First-principles data

HSE06 run on NaCl-type SnSe (remark: doubtful: it includes the strain energy of another functional's geometry) finished: energy relative to the I4/mmm structure = -25.60 meV/atom
PET-MAD-S 1.6 (machine-learned potential) run on Rh3Pt (space group Pm-3m) finished: energy relative to the I4/mmm structure = 3.12 meV/atom